First-principles data

| Compound | Space group | System | Method | Result |
|---|---|---|---|---|
| Sr2Pd3CuBi4 | P-4m2 | -0.8% uniaxial strain along [100] | HISS | cell volume per atom 25.2 A^3/atom |
| La$_4$MgSn$_{12}$ | Im$\bar{3}$m, #229 | - | r2SCAN meta-GGA | B$_0$ 58 GPa |